Calculated properties

[r2SCAN] BaRuZn3 in Pm-3m (remark: metallic, and in good metals electrons carry most of the heat): bulk over shear modulus = 2.52, longitudinal sound speed = 4.09 km/s, transverse sound speed = 2.09 km/s, mean sound speed = 2.34 km/s, Debye temperature = 245 K, minimum lattice thermal conductivity = 0.57 W/(m K)